We ran SG4 on Cd1 Se1 Te1 Zn1 (space group No. 160) and found that its unit cell volume (hexagonal axes) is 336.2 Å³ and its number of atoms in the cell is 12.
We ran DFT-PBEsol on As2 B5 P1 Sb2 (space group No. 119) and found that its cell volume V (20 atoms) is 296.0 Å³ and its volume per atom is 14.80 Å³.
We ran r2SCAN+U+rVV10 on Br2 Cl1 Cr1 (space group No. 12) and found that its unit-cell volume (16 atoms) is 408.2 Å³.
When In1 Li1 O2 (space group No. 160) is calculated with TM, the cell volume V (hexagonal axes) is 137.6 Å³ and the number of formula units Z is 3.
We ran r2SCAN+rVV10 on Ca3 Se2 Te3 Y2 (space group No. 160) and found that its unit cell volume (hexagonal axes, 30 atoms) is 844.8 Å³.
We ran PET-OMat-S (machine-learned potential) on Bi2 Ni1 O6 (space group No. 136) and found that its unit cell volume is 239.1 Å³ and its number of formula units Z is 2.
We ran SCAN on Ag1 I1 (space group No. 225) and found that its unit-cell volume is 227.1 Å³ and its number of atoms in the cell is 8.
We ran DFT (r2SCAN) on Cr2Rh3 (space group I4/mmm) and found that its volume of the unit cell (Z = 2) is 135.4 Å³ and its volume per atom is 13.54 Å³.
We ran DFT (r2SCAN) on Ca1 Hf5 O15 Ra4 (space group No. 166) and found that its unit cell volume (hexagonal axes, Z = 3) is 1105 Å³ and its volume per atom is 14.73 Å³.
When arsenopyrite FeAsS is calculated with r2SCAN+rVV10, the unit cell volume (12 atoms) is 169.1 Å³.
We ran r2SCAN+rVV10 on C8H18N4O5 (space group No. 5) and found that its unit-cell volume (70 atoms) is 554.4 Å³ and its volume per atom is 7.920 Å³.
We ran PET-OMat-S (machine-learned potential) on Al3GaSb4 (space group P-43m) and found that its cell volume V is 241.6 Å³, its number of atoms in the cell is 8 and its volume per atom is 30.20 Å³.
When Hf2Al3 (space group Fdd2) is calculated with PET-OMat-S (machine-learned potential), the unit-cell volume is 729.2 Å³ and the number of formula units Z is 8.
When Ba1 Ge1 In2 (space group No. 63) is calculated with DFT (r2SCAN), the cell volume V is 482.7 Å³ and the number of formula units Z is 4.
We ran DFT-PBEsol on V5SiB2 (space group I4/mcm) and found that its unit cell volume (32 atoms) is 349.1 Å³.
We ran rev-vdW-DF2 on Pt1 S1 Te1 (space group No. 187) and found that its unit cell volume (6 atoms) is 128.7 Å³.
When Co5Mo3 (space group R32) is calculated with PET-OMat-S (machine-learned potential), the volume of the conventional unit cell (hexagonal axes, Z = 3) is 299.6 Å³ and the volume per atom is 12.48 Å³.
When C22H25Br2NO2S2Sn (space group P-1) is calculated with rVV10, the cell volume V (110 atoms) is 1245 Å³ and the volume per atom is 11.32 Å³.
When Al5 Cu3 Ir1 Ni1 (space group No. 99) is calculated with MACE-MPA-0 (machine-learned potential), the conventional cell volume (Z = 1) is 129.8 Å³.
When Ag3 Li1 O12 Ta4 (space group No. 146) is calculated with DFT (r2SCAN), the cell volume (hexagonal axes) is 713.4 Å³ and the number of formula units Z is 3.
When Lu2 O6 U1 (space group No. 15) is calculated with DFT (r2SCAN), the unit-cell volume is 879.8 Å³ and the number of formula units Z is 8.
We ran PET-MAD-S 1.6+D3(BJ) (machine-learned potential) on PoAsBr (space group P3m1) and found that its unit cell volume (Z = 1) is 87.74 Å³ and its volume per atom is 29.25 Å³.
We ran DFT (r2SCAN) on RuIr4Pd2Hg2CdGa6 (space group Pmm2) and found that its unit-cell volume (16 atoms) is 248.8 Å³.
When Nb1 Zn2 Zr1 (space group No. 35) is calculated with DFT-PBEsol, the unit cell volume (8 atoms) is 132.1 Å³.